First-principles data

MACE-MPA-0 (machine-learned potential) gives NbCo₄Pt (space group F4̄3m) a volume of the conventional unit cell (24 atoms) of 302.0 Å³.
DFT (r2SCAN) predicts that WMo₂N₃ (space group Cm) has a volume of the conventional unit cell of 788.4 Å³ and a number of atoms in the cell of 72.
r2SCAN+rVV10 gives MgPd2Tl (space group Fm-3m) a volume of the conventional unit cell of 271.0 Å³ and a number of formula units Z of 4.
DFT (r2SCAN) gives Ti₂GeNiSi₂ (space group C2) a volume of the conventional unit cell of 169.8 Å³, a number of formula units Z of 2 and a volume per atom of 14.15 Å³.
DFT (r2SCAN) predicts that Sr₃Pd₂Zn₄ (space group C2/m) has a volume of the conventional unit cell of 433.1 Å³ and a number of atoms in the cell of 18.
r2SCAN+U+rVV10 predicts that Sr₂Mn₂O₅ (space group Pbam) has a volume of the conventional unit cell (18 atoms) of 223.9 Å³.
DFT (r2SCAN) predicts that NaCu₂O₂ (space group Pnma) has a volume of the conventional unit cell of 235.8 Å³ and a number of atoms in the cell of 20.
DFT (r2SCAN) predicts that Ba2MgRuO6 (space group Fm-3m) has a volume of the conventional unit cell (Z = 4) of 522.8 Å³.